HSE12s predicts that orthorhombic ZrAgInAl (#47) has a volume of the unit cell (4 atoms) of 77.40 Å³.
r²SCAN+rVV10 predicts that cubic KMnCl₃ has a conventional cell volume of 122.3 Å³ and a number of atoms in the cell of 5.
vdW-DF-cx gives cubic InF (#221) a unit cell volume of 35.49 Å³ and a number of formula units Z of 1.
r2SCAN gives hexagonal Sr₂LaIn₄B₄N₄ (#187) a cell volume V of 299.4 Å³ and a number of atoms in the cell of 15.
LDA predicts that lonsdaleite-type Sn has a unit-cell volume (4 atoms) of 135.2 Å³ and a volume per atom of 33.81 Å³.
r2SCAN predicts that hexagonal TaNF (#194) has a conventional cell volume (18 atoms) of 216.4 Å³ and a volume per atom of 12.02 Å³.
PBEsol predicts that CsCdBr3 (P63/mmc) has a cell volume V (10 atoms) of 336.8 Å³.
r²SCAN+D3(BJ)-ATM predicts that orthorhombic SrCaTi₂O₆ (#65) has a unit cell volume (20 atoms) of 230.4 Å³.
r²SCAN+rVV10 predicts that trigonal TiTa₂S₆ (#162) has a cell volume V (Z = 1) of 174.8 Å³.
BEEF-vdW gives hexagonal Pd₂Si a volume of the conventional unit cell of 131.8 Å³ and a number of atoms in the cell of 9.
r2SCAN predicts that cubic Ti₆Ga₂C (#225) has a unit cell volume (Z = 4) of 547.8 Å³ and a volume per atom of 15.22 Å³.
MACE-MPA-0 (machine-learned potential) predicts that orthorhombic YHfIr₂ (#71) (remark: doubtful) has a volume of the unit cell (Z = 2) of 152.3 Å³ and a volume per atom of 19.03 Å³.
r2SCAN gives V9CN8 (P-6m2) a unit cell volume of 153.9 Å³ and a number of formula units Z of 1.
LDA gives Ga2Al4P3As3 (P3m1) a cell volume V of 253.8 Å³ and a number of formula units Z of 1.
PBEsol gives cubic TiSiO₄ (#216) a volume of the conventional unit cell of 491.0 Å³ and a number of formula units Z of 4.
CHGNet 0.3.0 (machine-learned potential) gives orthorhombic LaNi (#63) a unit cell volume (Z = 4) of 183.8 Å³ and a volume per atom of 22.98 Å³.
r²SCAN+rVV10 predicts that tetragonal Ag₂CdSiTe₄ (#121) has a volume of the conventional unit cell of 496.3 Å³, a number of formula units Z of 2 and a volume per atom of 31.02 Å³.
PET-OMAD-S (machine-learned potential) gives pretulite (ScPO₄) a volume of the conventional unit cell of 251.2 Å³, a number of formula units Z of 4 and a volume per atom of 10.47 Å³.
rVV10 gives trigonal WVSTe₃ (#156) a unit cell volume of 145.6 Å³ and a number of atoms in the cell of 6.
r2SCAN predicts that orthorhombic CaSc₂O₄ (#63) has a conventional cell volume (28 atoms) of 331.2 Å³.
HSE06 gives rhombohedral Ba₃GeN₃H (#160) a unit cell volume (hexagonal axes) of 508.8 Å³ and a number of atoms in the cell of 24.
r²SCAN+rVV10 predicts that monoclinic ScCoNi₃As₄ (#11) has a conventional cell volume (Z = 2) of 263.0 Å³.
WC gives rhombohedral ordered Al₀.₅Ga₀.₅F₃ (#148) a unit cell volume (hexagonal axes, 24 atoms) of 265.6 Å³ and a volume per atom of 11.07 Å³.
HSE06 predicts that AgIn2NiSb2 (F222) has a volume of the conventional unit cell (24 atoms) of 508.8 Å³.